{"formula": "trigonal BaYb2Sb2", "sg": "P-3m1", "xc": "r²SCAN+rVV10", "minimum ytterbium–antimony bond distance d_min [Å]": 3.10, "minimum barium–antimony bond distance d_min [Å]": 3.62}
{"formula": "Ba2Pt6AlSi", "sg": "R-3m", "xc": "r2SCAN", "minimum platinum–silicon bond distance d_min [Å]": 2.41, "minimum platinum–aluminum bond distance d_min [Å]": 2.54, "minimum barium–platinum bond distance d_min [Å]": 3.28}
{"formula": "cubic Nb6FeSn", "sg": "Pm-3", "xc": "r2SCAN", "NN Nb–Nb separation [Å]": 2.50, "minimum niobium–iron bond distance d_min [Å]": 2.89, "minimum niobium–tin bond distance d_min [Å]": 2.94}
{"formula": "monoclinic LaZn11Al", "sg": "C2/m", "xc": "r2SCAN", "NN Zn–Zn separation [Å]": 2.54, "minimum zinc–aluminum bond distance d_min [Å]": 2.61, "minimum lanthanum–zinc bond distance d_min [Å]": 3.18}